First-principles data

r2SCAN with HSE06 band edges gives S replacing O in zinc selenite (space group #62) (crystallographic site 8d, x/a = 0.19, y/b = 0.08, z/c = 0.37) (remark: further charges may be stable) a (0/-4) defect level above the top of the valence band of 3.90 eV and a (0/-4) defect level below the bottom of the conduction band of 1.28 eV.
DFT-HSE06 gives I replacing Se in SrTeSe₂ (space group #6) (Wyckoff site 2c, atomic coordinates -0.01, 0.25, 0.65) a (+1/0) defect level above the top of the valence band of 0.94 eV and a (+1/0) defect level below the bottom of the conduction band of 0.00 eV.
r2SCAN with HSE06 band edges predicts that Cr replacing In in Ca₃InP₃ (calcium indium phosphide) (space group #62) has a (+1/0) defect level above the top of the valence band of 0.51 eV, a (+1/0) defect level below the bottom of the conduction band of 1.17 eV, a (0/-1) defect level above the top of the valence band of 0.82 eV, a (0/-1) defect level below the bottom of the conduction band of 0.85 eV, a (-1/-2) defect level above the top of the valence band of 1.38 eV and a (-1/-2) defect level below the bottom of the conduction band of 0.30 eV.
DFT-HSE06 gives Mo replacing vanadium in AlV₃O₉ (aluminum vanadium oxide) (space group #15) (Wyckoff position 8f (0.12, 0.1, 0.18)) (remark: further charges may be stable) a (+1/0) defect level above the top of the valence band of 3.03 eV and a (+1/0) defect level below the bottom of the conduction band of 0.87 eV.
DFT-HSE06 predicts that Cu on Ta's site in Cu6TaNbSe8 (space group F-43m) has a (+1/0) defect level above the top of the valence band of 0.02 eV, a (+1/0) defect level below the bottom of the conduction band of 2.28 eV, a (0/-1) defect level above the top of the valence band of 0.75 eV, a (0/-1) defect level below the bottom of the conduction band of 1.55 eV, a (-1/-2) defect level above the top of the valence band of 1.89 eV and a (-1/-2) defect level below the bottom of the conduction band of 0.41 eV.
r2SCAN with HSE06 band edges gives interstitial F in DyOF (space group R-3m) (remark: 4f levels left out) a (+1/-1) defect level above the top of the valence band of 1.51 eV and a (+1/-1) defect level below the bottom of the conduction band of 5.16 eV.
DFT-r2SCAN gives In replacing Hf next to a F interstitial in monoclinic hafnia (space group #14) (remark: In_Hf–F_i(0) can rearrange into a lower defect; the host may rearrange around In_Hf–F_i(0); In_Hf–F_i can rearrange into a lower defect) a (0/-2) defect level above the top of the valence band of 1.00 eV.
DD-RSH-CAM gives Si replacing Ga in Sr₅Ga₆O₁₄ (strontium gallium oxide) (space group #14) (atomic position 4e: 0.39, 0.06, 0.21) a (+1/0) defect level above the top of the valence band of 6.59 eV and a (+1/0) defect level below the bottom of the conduction band of 0.04 eV.
DFT-HSE06 gives Sb replacing Se in beta-indium monoselenide a (0/-1) defect level above the top of the valence band of 0.36 eV and a (0/-1) defect level below the bottom of the conduction band of 0.84 eV.
DD-RSH-CAM predicts that O vacancy in Sr2Ca(BO3)2 (space group R-3m) (remark: further charges may be stable; The perfect crystal gains by a distortion that a defect or a carrier set off in another calculation, so it is probably unstable at 0 K, and these numbers are for the undistorted form) has a (+2/+1) defect level above the top of the valence band of 4.24 eV, a (+2/+1) defect level below the bottom of the conduction band of 2.99 eV, a (+1/0) defect level above the top of the valence band of 4.53 eV and a (+1/0) defect level below the bottom of the conduction band of 2.70 eV.
DD-RSH-CAM gives N replacing Se in AgMg₂AlSe₄ (silver magnesium aluminum selenide) (space group #121) (remark: further charges may be stable) a (0/-1) defect level above the top of the valence band of 0.93 eV and a (0/-1) defect level below the bottom of the conduction band of 2.76 eV.
DFT-HSE06 predicts that a Se interstitial in Ca₃SeS₂ (space group #164) has a (+2/+1) defect level above the top of the valence band of 0.32 eV, a (+2/+1) defect level below the bottom of the conduction band of 2.78 eV, a (+1/0) defect level above the top of the valence band of 0.45 eV and a (+1/0) defect level below the bottom of the conduction band of 2.66 eV.